Task: estimate the PET-OMAD-S (machine-learned potential) result for Ta5TiHf4Si6 (space group P3).
Answer: cell volume V (16 atoms) 263.7 Å³

Task: estimate the SevenNet-l3i5 (machine-learned potential) result for Ba2AsBr (space group R-3m).
Answer: unit cell volume (hexagonal axes) 470.0 Å³ and number of formula units Z 3

Q: What does DFT (PBEsol) give for ordered Zr0.5Ti0.5O2 (space group P21)?
A: The unit cell volume is 126.7 Å³ and the number of atoms in the cell is 12.

Task: estimate the DFT (PBEsol) result for IrPd3 (space group P63/mmc).
Answer: conventional cell volume 115.7 Å³ and number of atoms in the cell 8

Task: estimate the optPBE-vdW result for Cu5Ag (space group P4/mmm).
Answer: unit cell volume (Z = 1) 79.21 Å³

Q: What does MACE-MPA-0 (machine-learned potential) give for AlMg3NiCe (space group Cmcm)?
A: The volume of the conventional unit cell (Z = 4) is 510.2 Å³.

Task: estimate the DFT (LDA) result for NaLaSn2O6 (space group Fm-3m).
Answer: conventional cell volume (40 atoms) 504.2 Å³

Task: estimate the DFT (r2SCAN) result for Zn3Pb2SiP6 (space group C2).
Answer: cell volume V (Z = 2) 529.3 Å³

Task: estimate the SevenNet-0 (machine-learned potential) result for TaHfC2 (space group P2/m).
Answer: conventional cell volume (12 atoms) 141.8 Å³

Q: What does DFT (r2SCAN) give for TaCoZn3N4 (space group Cmm2)?
A: The volume of the unit cell is 225.4 Å³ and the number of formula units Z is 2.

Task: estimate the DFT (PBE) result for sodium ferrite (NaFeO2) (space group P41212).
Answer: unit cell volume (Z = 4) 226.7 Å³

Q: What does DFT (r2SCAN) give for Ir3Si (space group Fm-3m)?
A: The unit-cell volume (16 atoms) is 227.0 Å³.